DFT results

ZrHf in P-3m1 by PET-OMAD-S (machine-learned potential) → unit-cell volume 88.35 Å³, number of atoms in the cell 4
calcium wolframate (CaWO<sub>4</sub>) in I4<sub>1</sub>/a by DFT-PBEsol → unit-cell volume (Z = 4) 307.0 Å³, volume per atom 12.79 Å³